Computed values

RuO2 (space group P42/mnm) by revTPSS -> magnetization M 0.00 Bohr magnetons per atom
C38H32Cl4Si2 (space group P-1) by r²SCAN+rVV10 shifted to the HSE06 gap -> lowest photon energy with direct absorption coefficient α_dir ≥ 1 μm⁻¹ 4.31 eV, calculated energy difference ΔE (absorption onset minus band gap) 0.21 eV, lowest photon energy with direct absorption coefficient α_dir ≥ 10 μm⁻¹ 4.79 eV, 589 nm absorption coefficient due to k-conserving transitions 0.00 per μm, limiting efficiency of a 0.5-micrometre-thick solar cell based on the direct absorption spectrum 0.0 %
AgSb4 (space group P21/c), 121Sb Mössbauer spectrum by r²SCAN+rVV10 -> mean isomer shift δ with respect to InSb -2.15 mm/s
Tl(BF4)F (space group P-1) by r²SCAN shifted to the HSE06 gap -> lowest photon energy with direct absorption coefficient α_dir ≥ 1 μm⁻¹ 4.09 eV, calculated energy difference ΔE (absorption onset minus band gap) 0.08 eV, lowest photon energy with direct absorption coefficient α_dir ≥ 10 μm⁻¹ 4.40 eV, 589 nm absorption coefficient due to k-conserving transitions 0.00 per μm, limiting efficiency of a 0.5-micrometre-thick solar cell based on the direct absorption spectrum 0.0 %
ScIn(BO3)2 (space group R-3), electrons by r²SCAN + SOC -> Seebeck coefficient (1e+18 cm⁻³ doping, 300 K) -459 μV K⁻¹, Seebeck coefficient (1e+19 cm⁻³ doping, 300 K) -267 μV K⁻¹, Seebeck coefficient (1e+20 cm⁻³ doping, 300 K) -129 μV K⁻¹, Seebeck coefficient (1e+21 cm⁻³ doping, 300 K) -96 μV K⁻¹
Ca2Pd6Ge (space group C2/m) by DFT (r2SCAN) -> average Bader charge of Ca 1.40 e, average Bader charge of Pd -0.52 e, average Bader charge of Ge 0.33 e
Y2Pd2O5 (space group P42/m) by DFT (r2SCAN) (remark: without LO-TO splitting) -> ω_max(Γ) 619 cm⁻¹
CsSb (space group P212121) by r²SCAN+rVV10 and r²SCAN -> single-crystal elastic constant C11 26.5 GPa, single-crystal elastic constant C12 8.6 GPa, single-crystal elastic constant C13 8.9 GPa, single-crystal elastic constant C22 19.9 GPa, single-crystal elastic constant C23 12.2 GPa, single-crystal elastic constant C33 21.6 GPa
Mg2PtGa3 (space group P63/mmc) by DFT (r2SCAN) -> N_5d(EF) of Pt in states/(eV·Pt atom) 0.12, N_4s(EF) of Ga in states/(eV·Ga atom) 0.050, N_4p(EF) of Ga in states/(eV·Ga atom) 0.23
Ta5Se2, neutral Ta vacancy (next to 14 Ta) in a sheet, 28-atom cell, Se-rich by AM05 (remark: doubtful: it includes the strain energy of another functional's geometry) -> E_form 4.42 eV
La3PI3 (space group I4132) by r²SCAN+rVV10 -> EFG Vzz (I) 7.34 ×10²¹ V/m², iodine electric field gradient (EFG) asymmetry parameter 0.49, magnitude of CQ(I) 122 MHz, frequency of the uppermost I NQR line 35.1 MHz
La3Au2Ge4 (space group C2/m) by DFT (r2SCAN) -> single-crystal elastic constant C11 138 GPa, single-crystal elastic constant C12 58.9 GPa, single-crystal elastic constant C13 50.7 GPa, single-crystal elastic constant C22 159 GPa, single-crystal elastic constant C23 60.6 GPa, single-crystal elastic constant C33 144 GPa